DFT results

At the DFT-PBEsol level, Ra2MgF6 in I4/mmm shows a volume of the unit cell (Z = 2) of 279.1 Å³. According to DFT-PBEsol, Sc3Pt2Cu3 in P-62m, hexagonal has a volume of the unit cell of 133.5 Å³ and a number of formula units Z of 1. According to DFT-r2SCAN, NaZnSeH in R-3m, rhombohedral has a unit-cell volume (hexagonal axes) of 438.1 Å³, a number of formula units Z of 6 and a volume per atom of 18.25 Å³. According to PBE0, tetragonal Mn2B has a volume of the unit cell (12 atoms) of 136.2 Å³ and a volume per atom of 11.35 Å³. According to r2SCAN+rVV10, Ni3Sn-type Sc3In has a volume of the conventional unit cell (Z = 2) of 183.4 Å³. According to DFT-r2SCAN, Ni6Ir7 in R-3m, rhombohedral has a volume of the conventional unit cell (hexagonal axes) of 563.9 Å³, a number of formula units Z of 3 and a volume per atom of 14.46 Å³. At the DFT-PBEsol level, D019 Ti3Al shows a unit cell volume (8 atoms) of 129.0 Å³. At the PET-OMat-S (machine-learned potential) level, Ag2MnGeTe4 in I-42m, tetragonal (remark: not the ground state) shows a conventional cell volume (16 atoms) of 426.2 Å³ and a volume per atom of 26.64 Å³. At the DFT-r2SCAN level, Nd3Y4Pt3 in P63mc, hexagonal shows a unit-cell volume of 561.0 Å³ and a number of formula units Z of 2. According to DFT-r2SCAN, GdCo9Si4 in I4/mcm, tetragonal has a unit-cell volume of 677.0 Å³, a number of atoms in the cell of 56 and a volume per atom of 12.09 Å³. According to DFT-r2SCAN, Y4AgS2 in I4/mmm, tetragonal has a unit cell volume of 341.3 Å³, a number of atoms in the cell of 14 and a volume per atom of 24.38 Å³. According to DFT-PBEsol, Ga3N2P in P31m, trigonal has a unit cell volume (Z = 2) of 167.6 Å³.